First-principles data

compound  space group  functional  result
O7SiV2  Pa-3, No. 205  r2SCAN  pressure derivative of the band gap -3.1 meV/GPa; theoretical bandgap volume deformation potential αV 0.21 eV; theoretical volume deformation potential of the minimum direct band gap 0.21 eV; hydrostatic bulk modulus 69.6 GPa
RbLiO  Pnma  r2SCAN  pressure derivative of the band gap 139 meV/GPa; theoretical bandgap volume deformation potential αV -4.63 eV; theoretical volume deformation potential of the minimum direct band gap -4.96 eV; hydrostatic bulk modulus 33.2 GPa
P4SiSr4  P-43n, No. 218  r²SCAN+rVV10  pressure derivative of the band gap -22.9 meV/GPa; theoretical bandgap volume deformation potential αV 1.25 eV; theoretical volume deformation potential of the minimum direct band gap 1.25 eV; hydrostatic bulk modulus 54.5 GPa
BaMgS3Zn  Cmcm, No. 63  r2SCAN  pressure derivative of the band gap -26.9 meV/GPa; theoretical bandgap volume deformation potential αV 1.38 eV; theoretical volume deformation potential of the minimum direct band gap 0.25 eV; hydrostatic bulk modulus 51.1 GPa
CaGaLaO4  Pnma, No. 62  r2SCAN  pressure derivative of the band gap 31.9 meV/GPa; theoretical bandgap volume deformation potential αV -3.65 eV; theoretical volume deformation potential of the minimum direct band gap -2.54 eV; hydrostatic bulk modulus 114 GPa
As3Ca4  Pbam, No. 55  r²SCAN+rVV10  pressure derivative of the band gap -45.4 meV/GPa; theoretical bandgap volume deformation potential αV 2.06 eV; theoretical volume deformation potential of the minimum direct band gap 1.35 eV; hydrostatic bulk modulus 45.4 GPa
B15CaK7Lu2O30  R32, No. 155  r2SCAN  pressure derivative of the band gap 5.9 meV/GPa; theoretical bandgap volume deformation potential αV -0.27 eV; hydrostatic bulk modulus 46.6 GPa
F6SiSr  R-3, No. 148  r2SCAN  pressure derivative of the band gap 238 meV/GPa; theoretical bandgap volume deformation potential αV -3.34 eV; theoretical volume deformation potential of the minimum direct band gap -3.54 eV; hydrostatic bulk modulus 14.0 GPa